Computed values

Q: What does r²SCAN+rVV10 give for TiGeCl6 (10-17) (R3)?
A: The surface energy γ is 0.21 J/m².